Simulation summary

* TlBiSnS3 [P21/m]: r²SCAN+rVV10 effective hole mass for density of states calculations 0.63 m_e, VB effective density of states at 300 K 1.3e+19 cm⁻³, E(VB) − E(VB−1) 0.22 eV
* gallium chromium fluoride (GaCrF3) [P-1]: r²SCAN+U+rVV10 effective hole mass for density of states calculations 1.3 m_e, VB effective density of states at 300 K 3.7e+19 cm⁻³, energy separation to the next valence band of the same spin 0.97 eV
* lead indium chloride (Pb3In2Cl8) [C2/m]: r²SCAN+rVV10 effective hole mass for density of states calculations 0.90 m_e, VB effective density of states at 300 K 2.1e+19 cm⁻³, E(VB) − E(VB−1) 0.40 eV
* magnesium vanadium bromide (MgVBr4) [P2/m]: r²SCAN+U+rVV10 effective hole mass for density of states calculations 18 m_e, VB effective density of states at 300 K 1.9e+21 cm⁻³, energy separation to the next valence band of the same spin 0.00 eV